CrRu₃ (space group Imm2, No. 44) by DFT (r2SCAN) → nearest neighbours (Cr–Ru) 2.61 Å, nearest neighbours (Ru–Ru) 2.63 Å
CrPO4·H2O (space group C2/c) by r2SCAN+U → nearest neighbours (H–O) 1.03 Å, nearest neighbours (P–O) 1.52 Å, nearest neighbours (Cr–O) 1.92 Å
Y₄AlSe₃ (space group Cmmm, No. 65) by r2SCAN+rVV10 → nearest neighbours (Y–Al) 2.87 Å, nearest neighbours (Y–Se) 2.91 Å
Ni₃Pt₇ (space group C2/m, No. 12) by DFT (r2SCAN) → nearest neighbours (Ni–Pt) 2.61 Å
Y₃Mg₂Cu₃ (space group P6₃/mcm, No. 193) by DFT (r2SCAN) → nearest neighbours (Y–Cu) 2.81 Å, nearest neighbours (Mg–Mg) 2.84 Å
W2RhIr (space group Pmm2) by DFT (r2SCAN) → nearest neighbours (W–Rh) 2.71 Å, nearest neighbours (W–Ir) 2.72 Å
BaZnAs2 (space group Cmcm) by r2SCAN+rVV10 → nearest neighbours (Zn–As) 2.52 Å, nearest neighbours (Ba–As) 3.31 Å
TiBi₄ (space group Ibam, No. 72) by r2SCAN+rVV10 → nearest neighbours (Ti–Bi) 2.91 Å
C₁₂H₈Cl₂N₂ (space group P2₁/c, No. 14) by r2SCAN+rVV10 → nearest neighbours (C–H) 1.08 Å, nearest neighbours (N–N) 1.26 Å, nearest neighbours (C–C) 1.38 Å, nearest neighbours (C–Cl) 1.74 Å
MgAl8 (space group I4/mmm) by DFT (r2SCAN) → nearest neighbours (Al–Al) 2.81 Å, nearest neighbours (Mg–Al) 2.88 Å
Zr2MnAl (space group P4/mmm) by DFT (r2SCAN) → nearest neighbours (Zr–Mn) 2.95 Å, nearest neighbours (Zr–Al) 2.98 Å
Pt₂PoSe₃ (space group C2/m, No. 12) by r2SCAN+rVV10 → nearest neighbours (Pt–Se) 2.51 Å, nearest neighbours (Pt–Po) 2.71 Å
BaAg₂Au₃ (space group Cmcm, No. 63) by DFT (r2SCAN) → nearest neighbours (Ag–Au) 2.77 Å, nearest neighbours (Au–Au) 2.80 Å, nearest neighbours (Ba–Au) 3.40 Å
La₇BiBr₁₂ (space group R3̄m, No. 166) by r2SCAN+rVV10 → nearest neighbours (La–Br) 3.05 Å, nearest neighbours (La–Bi) 3.50 Å
Tl₃In₃GeBr₈ (space group R3̄m, No. 166) by r2SCAN+rVV10 → nearest neighbours (Ge–Br) 2.85 Å, nearest neighbours (In–Br) 3.25 Å, nearest neighbours (Tl–Br) 3.28 Å
YRuGeSi (space group P2₁/m, No. 11) by DFT (r2SCAN) → nearest neighbours (Ru–Si) 2.32 Å, nearest neighbours (Ru–Ge) 2.41 Å, nearest neighbours (Y–Si) 2.93 Å
Ca₆Bi₂NS (space group Fm3̄m, No. 225) by r2SCAN+rVV10 → nearest neighbours (Ca–N) 2.38 Å, nearest neighbours (Ca–S) 2.70 Å, nearest neighbours (Ca–Bi) 3.59 Å
Cr₄PtGa₁₇ (space group F4̄3m, No. 216) by DFT (r2SCAN) → nearest neighbours (Ga–Ga) 2.40 Å, nearest neighbours (Pt–Ga) 2.44 Å, nearest neighbours (Cr–Ga) 2.51 Å
InPuO₄ (space group Cmmm, No. 65) by DFT (r2SCAN) → nearest neighbours (Pu–O) 2.07 Å, nearest neighbours (In–O) 2.14 Å
ScAgGe (space group P6̄2m, No. 189) by DFT (r2SCAN) → nearest neighbours (Ag–Ge) 2.61 Å, nearest neighbours (Sc–Ge) 2.87 Å
TaV4W (space group F-43m) by DFT (r2SCAN) → nearest neighbours (V–V) 2.48 Å, nearest neighbours (Ta–V) 2.91 Å, nearest neighbours (V–W) 2.91 Å
Cs₃Ge₂Br₅Cl₂ (space group I4/mmm, No. 139) by r2SCAN+rVV10 → nearest neighbours (Ge–Cl) 2.58 Å, nearest neighbours (Ge–Br) 2.74 Å, nearest neighbours (Cs–Cl) 3.42 Å, nearest neighbours (Cs–Br) 3.66 Å
SrBi₄S₇ (space group Cm, No. 8) by r2SCAN+rVV10 → nearest neighbours (Bi–S) 2.66 Å, nearest neighbours (Sr–S) 2.94 Å
Pu₂RhCu₃ (space group R3̄m, No. 166) by DFT (r2SCAN) → nearest neighbours (Cu–Cu) 2.55 Å, nearest neighbours (Rh–Cu) 2.67 Å, nearest neighbours (Pu–Rh) 2.99 Å